Simulation summary

At the AM05 level, rhombohedral ordered K₀.₅Li₀.₅TaO₃ in R3, No. 146 (remark: doubtful: it includes the strain energy of another functional's geometry) shows an energy of mixing from LiTaO3 and KTaO3 in the R3c structure of 48.69 meV/atom.